DFT results

According to r²SCAN, tetragonal BiOCl (P4/nmm) has a unit-cell volume of 115.0 Å³, a number of formula units Z of 2 and a volume per atom of 19.16 Å³.

At the PBEsol level, VWSi<sub>2</sub>C<sub>4</sub> (P3m1, no. 156) shows a unit-cell volume of 88.36 Å³ and a number of atoms in the cell of 8.

At the HSEsol level, chalcopyrite CuGaS2 (I-42d) shows a unit-cell volume (Z = 4) of 293.0 Å³ and a volume per atom of 18.31 Å³.

At the GFN1-xTB (tight binding) level, In2GaN3 (P-3m1) shows a unit-cell volume of 78.38 Å³ and a number of atoms in the cell of 6.